{"compound": "rhombohedral MgReF₆", "space_group": "R-3, No. 148", "method": "r2SCAN", "field gradient Vzz (Mg) [×10²¹ V/m²]": -0.159, "field gradient's asymmetry (Mg)": 0.00, "quadrupole coupling size (Mg) [MHz]": 0.766, "highest NQR line (Mg) [MHz]": 0.230, "field gradient Vzz (Re) [×10²¹ V/m²]": -1.45, "field gradient's asymmetry (Re)": 0.00}
{"compound": "tetragonal La₂CdO₂S₂", "space_group": "P4₂/nmc, No. 137", "method": "r2SCAN", "field gradient Vzz (La) [×10²¹ V/m²]": 8.64, "field gradient's asymmetry (La)": 0.07, "quadrupole coupling size (La) [MHz]": 43.0, "highest NQR line (La) [MHz]": 9.22, "field gradient Vzz (Cd) [×10²¹ V/m²]": -2.47, "field gradient's asymmetry (Cd)": 0.00}
{"compound": "Pd13In2", "space_group": "P-1", "method": "r2SCAN", "field gradient Vzz (In) [×10²¹ V/m²]": 3.26, "field gradient's asymmetry (In)": 0.61, "quadrupole coupling size (In) [MHz]": 60.9, "highest NQR line (In) [MHz]": 9.83}
{"compound": "CaCuMg14O16", "space_group": "Pmmm", "method": "r2SCAN+U", "field gradient Vzz (Ca) [×10²¹ V/m²]": -5.01, "field gradient's asymmetry (Ca)": 0.47, "quadrupole coupling size (Ca) [MHz]": 4.94, "highest NQR line (Ca) [MHz]": 1.03, "field gradient Vzz (Cu) [×10²¹ V/m²]": 19.2, "field gradient's asymmetry (Cu)": 0.67}